DFT results

At the vdW-DF3-opt1 level, SnGeSb2S5 (space group R3m) shows a unit cell volume (hexagonal axes) of 634.0 Å³ and a number of atoms in the cell of 27.

At the r²SCAN level, orthorhombic Be(OH)F (space group Pna2₁) shows a unit cell volume (16 atoms) of 130.9 Å³.

According to r²SCAN, HgSc2Zr (space group P4/mmm) has a conventional cell volume (4 atoms) of 90.75 Å³ and a volume per atom of 22.69 Å³.

According to r²SCAN, trigonal MnI₂ (manganese(II) iodide) (space group P3̄m1) has a volume of the conventional unit cell (3 atoms) of 106.7 Å³ and a volume per atom of 35.56 Å³.

According to GFN1-xTB (tight binding), In5AlP6 (space group P3m1) has a unit cell volume (12 atoms) of 308.2 Å³.

According to r²SCAN, monoclinic SrSnN₂O₈ (space group C2/m) has a cell volume V of 281.3 Å³ and a number of atoms in the cell of 24.

At the DFT-LDA level, Au2In2Te3Se (space group P1) shows a unit cell volume (8 atoms) of 217.6 Å³ and a volume per atom of 27.20 Å³.

According to PET-OMAD-S (machine-learned potential), tetragonal Zr₂VCN₂ (space group I4mm) has a unit cell volume of 133.1 Å³ and a number of formula units Z of 2.

According to GGA-PBEsol, Pd3Ag (space group Cmmm) has a conventional cell volume of 120.0 Å³, a number of atoms in the cell of 8 and a volume per atom of 15.00 Å³.

At the HSE level, hexagonal Mn₃N (space group P6̄m2) shows a unit cell volume of 35.39 Å³, a number of formula units Z of 1 and a volume per atom of 8.847 Å³.

According to r²SCAN, monoclinic KAgCdS₂ (space group P2/c) has a volume of the conventional unit cell of 264.9 Å³, a number of formula units Z of 2 and a volume per atom of 26.49 Å³.

At the r²SCANh level, Ba2In2O5 (space group Ima2) shows a cell volume V (36 atoms) of 608.4 Å³.

According to r²SCAN, tetragonal HfAu₄ (space group I4/mmm) has a unit cell volume (10 atoms) of 181.6 Å³ and a volume per atom of 18.16 Å³.

According to r²SCAN, NaCu6O8 (space group Pmn21) has a volume of the conventional unit cell (30 atoms) of 335.4 Å³.

According to DFT-LDA, MgZr4N5 (space group I4/m) has a conventional cell volume (Z = 2) of 226.0 Å³ and a volume per atom of 11.30 Å³.

According to r²SCAN, monoclinic Ge₂TeS₃ (space group C2) has a volume of the conventional unit cell of 329.5 Å³ and a number of formula units Z of 2.

According to GGA-PBE, cubic strontium titanate has a volume of the unit cell (5 atoms) of 60.86 Å³.

According to mBEEF, zincblende gallium bismuthide has a volume of the conventional unit cell of 255.6 Å³ and a number of atoms in the cell of 8.

According to optPBE-vdW, C10HgMn2O10 (space group P-1) has a cell volume V (Z = 1) of 360.8 Å³ and a volume per atom of 15.69 Å³.

At the r²SCAN+U level, rhombohedral NiCoF₆ (space group R3̄) shows a unit cell volume (hexagonal axes, Z = 3) of 262.6 Å³.

According to GGA-PBEsol, orthorhombic Si₂GeO₆ (space group C222) has a unit-cell volume of 267.6 Å³, a number of formula units Z of 2 and a volume per atom of 14.86 Å³.

At the r²SCAN level, hexagonal Li2O2 (space group P63/mmc) shows a conventional cell volume (8 atoms) of 63.68 Å³.

At the r²SCAN level, orthorhombic SrAg₂ZrF₈ (space group Pmmm) shows a conventional cell volume of 175.2 Å³ and a number of formula units Z of 1.

At the r²SCAN+rVV10 level, vacancy-ordered double perovskite rubidium hexachloropalladate shows a volume of the conventional unit cell (36 atoms) of 941.8 Å³ and a volume per atom of 26.16 Å³.